formula & space group & system & functional & remark & result \\
\hline
TiCuSi & Pnma & - & r²SCAN & - & electron phonon coupling lambda 0.27; three lowest branches share of lambda 15 %; superconducting temperature 0.00 K; superconducting temperature anisotropic 0.00 K; Sommerfeld coefficient with phonon enhancement 5.1 mJ/(K² mol of formula units); states of both spins at Fermi level 0.57 per eV per atom \\
Sr$_{3}$Mg$_{2}$Cu$_{2}$Sb$_{4}$ & P$\bar{3}$m1 & n-type conduction & r²SCAN+SOC & The undoped crystal's own electrons and holes change the coefficient by 10 μV/K or more up to 10¹⁹ per cm³ at 600 K and up to 10²⁰ at 900 K, and the second set's often at heavier doping and lower temperature too. Those values, of which some even have their sign reversed, hang on the gap, and on giving electrons and holes the same relaxation time. r2SCAN usually makes a gap too narrow. HSE06 gives these bands a gap of 0.60 eV & highest power factor over relaxation time (300 K) 13 ×10¹⁰ W/(m K² s); highest power factor over relaxation time (600 K) 37 ×10¹⁰ W/(m K² s); highest power factor over relaxation time (900 K) 66 ×10¹⁰ W/(m K² s) \\
SrGe2B2O8 & Pnma & - & HSE & - & electronic permittivity 2.81; refractive index 1.68; birefringence 0.016; reflectance below the gap 0.064; electronic polarisability 13.8 Å³ per formula unit \\
LaPtP & P63/mmc & - & r²SCAN & - & wavelength (dip in reflectance) 470 nm; reflectance (dip in reflectance) 35 % \\
AgBi$_{3}$Te$_{5}$ & C2/m & Te monovacancy (V$_{Te}$), site 4i at 0.34 0 0.76, in the growth that favours it most & r²SCAN+rVV10 with HSE06 band edges & further charges may be stable & formation energy with Fermi level at valence band top (charge +2) 1.11 eV; formation energy with Fermi level at valence band top (charge +1) 1.46 eV; formation energy with Fermi level at valence band top (charge 0) 1.41 eV \\
Ag$_{2}$Si & Immm & - & PET-OMAD-S (machine-learned potential) & - & lowest optical phonon at the zone centre (negative if imaginary) 71.61 cm⁻¹ \\
Ta$_{4}$NbMo$_{3}$ & Pmmm & - & r²SCAN & - & mean Bader charge (Ta) 0.41 e; mean Bader charge (Nb) 0.18 e; mean Bader charge (Mo) -0.60 e \\
AsP$_{3}$ & - & As-site Se (Se$_{As}$) in a sheet, 1 in 12 & HSE & - & substitution energy 0.91 eV \\